crystal; functional; remark; result
IrNi–HfO2 interface; r2SCAN with HSE06 band edges; "a learned potential made the glass; doubtful"; barrier height ΦBp 3.295 eV
interface between YO0.91N0.39 and Ga2AsP; r2SCAN with hybrid band edges; "a learned potential made the glass; this method failed its lab check"; VBO (barrier for holes) 0.884 eV
ML BiOCl/NbN (100); r2SCAN+rVV10 with HSE06 band edges; this method failed a lab check: a barrier's change between two contacts, against spectra; barrier height ΦBp 4.154 eV
amorphous Hf0.6Nb0.4O2.2 on 4H-SiC; r2SCAN with hybrid band edges; a learned potential made the glass; VBO (barrier for holes) 2.23 eV
film of P63/mmc V2AlC (0001) on R3c BiAlO3 (11-20); r2SCAN+rVV10 with HSE06 band edges; this method failed a lab check: a barrier's change between two metals on one substrate; barrier height ΦBp 2.69 eV
Nb3Ga2/InAlP2 (001); r2SCAN with HSE06 band edges; this method failed its lab check; barrier height ΦBp 1.25 eV
interface between Ba0.5P0.5O1.5N0.17 and GaN; r2SCAN with hybrid band edges; a learned potential made the glass; VBO (barrier for holes) 0.492 eV
CdTi–ZrO2 interface; r2SCAN with HSE06 band edges; "a learned potential made the glass; doubtful"; barrier height ΦBp 4.176 eV
HfY on amorphous ZrO2; r2SCAN with HSE06 band edges; "a learned potential made the glass; doubtful"; barrier height ΦBp 4.27 eV
crystalline Hf3NbC4–HfO2 interface, with 2 interfacial O atoms per nm²; r2SCAN with HSE06 band edges; "a learned potential made the glass; doubtful"; barrier height ΦBp 2.957 eV
HfMn–Al2O3 interface; r2SCAN with HSE06 band edges; "a learned potential made the glass; doubtful"; barrier height ΦBp 4.879 eV
Nb3Zr–ZrO2 interface; r2SCAN with HSE06 band edges; "a learned potential made the glass; doubtful"; barrier height ΦBp 4.141 eV